We ran HSE06+D3 on Ge₂Te₃ (#5) and found that its computed lowest direct bandgap is 1.38 eV, its crystallographic density Dx is 5.60 g/cm^3 and its energy relative to the most stable decomposition products is 67 meV per atom.

When monolayer phosphorene on Td-WTe2 is calculated with r2SCAN+rVV10, the energy per unit area to separate the interface into unrelaxed slabs is 0.297 J m-2, the vertical distance between the monolayer and the surface is 3.42 Å, the contact work function is 4.68 eV and the ΔE_vac on adding the sheet is 0.144 eV.

We ran r²SCAN on La₃Cu₂In₇ (#166) and found that its ΔEf is -0.49 eV per atom.

We ran r²SCAN on LaCoP (#194) and found that its shear modulus is 46.0 GPa, its elastic modulus (E) is 121 GPa, its Poisson's ratio is 0.31, its crystallographic density Dx is 6.63 g/cm^3, its hydrostatic bulk modulus is 107 GPa and its universal elastic anisotropy (AU) is 0.08.

When C₈H₈CdN₄S₂ (#15) is calculated with r2SCAN+rVV10, the computed Eg (1L) is 3.86 eV and the computed Eg,dir (monolayer) is 3.87 eV.

When Sr₂NbN₃ (#15) is calculated with r²SCAN, the Fröhlich polaron coupling constant for holes is 2.87, the polaronic binding energy of a hole is 151 meV, the polaronic hole mass is 3.9 m_e and the mean LO phonon frequency ωLO is 50 meV.

We ran r2SCAN+rVV10 on Hf₀.₄₅Sr₀.₂₂Ta₀.₂₂Ti₀.₁₁O₁.₈₉ glass (remark: a learned potential made the glass) and found that its dens. is 7.380 g/cm^3, its elastic modulus (E) is 100.946 GPa, its average number of nearest neighbors per cation is 6.276, its average bond length is 2.186 Å and its formation energy is -3.470 eV per atom.

We ran rMS-RPBEl on Rb₂GeClBr₃ (#71) and found that its computed band-gap energy is 1.37 eV.

When ZrTiNi (#62) is calculated with r²SCAN, the net magnetic moment μ is 0.00 μB/atom.

We ran r2SCAN+rVV10 with HSE06 band edges on a N-on-S substitution in Ge₂SiS₄ (#14) (4e site, x = 0.19, y = 0.62, z = 0.71, in the growth limit that most favours the defect) and found that its formation energy at the VBM for charge state +1 is 1.97 eV, its formation energy at the VBM for charge state 0 is 2.18 eV and its formation energy at the VBM for charge state -1 is 3.09 eV.

When Sc₃AlO (#221) is calculated with r²SCAN, the ε″ (interband, 3 eV) is 11 and the ε″ (interband, 5 eV) is 6.9.

When ZnGeSe₂ (#156) is calculated with r2SCAN+rVV10 shifted to the HSE06 gap, the no(589 nm) is 4.19 and the n (E ∥ c, λ = 589 nm) is 4.10.